Simulation summary

C5H5F5O2Zn (space group P-1, #2) by HSE -> calculated E_g (direct) 4.41 eV, calculated band gap with SOC 4.41 eV
Cu2TlGaSe4 (space group I-42m) by GGA-PBEsol -> elastic stiffness c44 33.10 GPa, Poisson's ratio from the Hill-averaged bulk and shear moduli 0.337, longitudinal acoustic velocity (polycrystalline average) 3.821 km s⁻¹, transverse acoustic velocity v_T in polycrystalline form 1.895 km s⁻¹, θ_D from elastic constants 221.9 K
Li2TlAsS4 (space group I-42m, #121), (100) biaxial strain, ε = +1% by r²SCAN -> volume per atom 22.8 Å^3/atom
Sc3AuC (space group P-6, #174) by r²SCAN -> average Bader volume per Sc atom 11.6 Å³, average Bader volume per Au atom 37.7 Å³, average Bader volume per C atom 14.5 Å³
hexagonal perovskite Ba5Ta4O15, holes by r2SCAN+SOC -> thermopower at 600 K for a doping level of 1e+18 cm⁻³ 772 μV K⁻¹, thermopower at 600 K for a doping level of 1e+19 cm⁻³ 573 μV K⁻¹, thermopower at 600 K for a doping level of 1e+20 cm⁻³ 377 μV K⁻¹, thermopower at 600 K for a doping level of 1e+21 cm⁻³ 192 μV K⁻¹
C7H14INaO6 (space group C222_1, #20) by HSE -> calculated E_g (direct) 6.23 eV, calculated band gap with SOC 6.02 eV, calculated minimum direct band gap with spin-orbit coupling 6.04 eV
NaClF6 (space group C2/m) by r2SCAN+rVV10 shifted to the HSE06 gap -> refractive index for 589 nm light polarised at an angle of 31° to the a-axis 1.87, refractive index n_b at 589 nm 1.94, RI at 589 nm (43° from the c axis) 1.97
SrMgSbF (space group P4/nmm), Sr vacancy by DD-RSH-CAM -> acceptor ionization energy (0/−) 0.03 eV, (0/−) thermodynamic transition level below the conduction band edge 1.94 eV, (−/2−) thermodynamic transition level above the valence band edge 0.13 eV, (−/2−) thermodynamic transition level below the conduction band edge 1.85 eV
Ca2NiMnCm2O8 (space group Cm, #8) by r2SCAN+U -> m_e* 6.50 m_e
InGaPb2 (space group P2/c, #13) by PBEsol with the coupling to phonons -> electronic specific heat coefficient γ 9.71 mJ/(mol K²)
Y2Rh3GaGe4 (space group P-4m2, #115) by r²SCAN -> shortest Rh–Ge bond length 2.39 Å, shortest Ga–Ge bond length 2.56 Å, shortest Y–Ge bond length 3.16 Å
Ba2PdAu (space group P2_1/m, #11) by r²SCAN -> shortest Pd–Au bond length 2.96 Å, shortest Ba–Pd bond length 3.34 Å
NaSrGaP2 (space group C2/m, #12) by r2SCAN+rVV10 shifted to the HSE06 gap -> refractive index n_b at 589 nm 3.10, refractive index for 589 nm light polarised at an angle of 60° to the a-axis 3.16, RI at 589 nm (20° from the c axis) 3.27
KAg2SbS3 (space group P-1, #2) by r²SCAN -> second-order elastic constant C24 3.7 GPa, second-order elastic constant C25 1.2 GPa, second-order elastic constant C26 1.1 GPa, second-order elastic constant C34 2.8 GPa, second-order elastic constant C35 -4.0 GPa, second-order elastic constant C36 -2.1 GPa
88.7In2O3·11.3HfO2 glass by r²SCAN (remark: a learned potential made the glass) -> total dielectric constant (electronic + ionic) 16.130
Zr3Rh2Ag (space group P4/mmm, #123) by r²SCAN -> calculated energy gap 0.00 eV
CaPdCu4 (space group P-6m2, #187) by r²SCAN -> reflectance at 450 nm 50 %, reflectance at 550 nm 56 %, reflectance at 633 nm 63 %, reflectance at 650 nm 65 %
untwinned (type-A) NiSi2(111)/Si(111) heterointerface with Se atoms occupying Si sites, at a coverage of 1.95 × 10¹⁴ atoms cm⁻² by HSE (remark: a lone dopant may differ; an idealized interface; the same calculation in r2SCAN failed its lab check) -> substitutional impurity energy in the bulk of the silicon, referenced to the principal interfacial site 1.18 eV, energy at the substitutional site in the third Si atomic layer relative to the main interface site 0.92 eV, total energy with the impurity replacing Si in the first atomic layer of NiSi2 minus that with it at the main interface site 0.00 eV, substitutional impurity energy on the silicon site in the bulk region of NiSi2, referenced to the principal interface site 1.23 eV
InMoO4 (space group C2/c) by r2SCAN+U -> mean Mo spin moment together with the spin it induces in its surroundings 1 Bohr magnetons
Mg2CdSb2 (space group P3m1, #156) by r2SCAN+rVV10 -> volume per atom 26.1 Å^3/atom
Sc11In9Ga4 (space group Cmmm, #65) by r²SCAN -> E_form -0.55 eV/atom
Na2TlFeF6 (space group R3, #146) by r2SCAN+U -> distance to the convex hull 55 meV atom⁻¹, crystal density 4.63 g/cm3, formation energy E_f calculated with spin–orbit coupling (SOC) -2.629 eV/atom
KCeTe2 (space group R-3m) by r2SCAN+rVV10 -> band center ε_5s − E_VBM of occupied Te states -10.44 eV, occupation n_5p per Te atom 4.8, band center ε_5p − E_VBM of occupied Te states -2.03 eV
Ca2LaGa4 (space group Immm, #71) by r²SCAN -> occupation n_4p per Ga atom 2.6, occupied Ga 4p band center relative to the Fermi level -1.85 eV